DFT results

When TiVRu2 (P4/mmm) is calculated with r2SCAN-L (remark: doubtful: it includes the strain energy of another functional's geometry), the ΔH_mix relative to VRu (Pm-3m) and TiRu (Pm-3m) is 8.694 meV atom⁻¹.